{"compound": "Ti2InC", "space_group": "R3m", "method": "DFT (r2SCAN)", "volume of the conventional unit cell (hexagonal axes) [Å³]": 180.4, "number of atoms in the cell": 12}